DFT results

Calculations on KNi2As2 in I4/mmm, No. 139 with r²SCAN yield a cell volume V (Z = 2) of 201.1 Å³.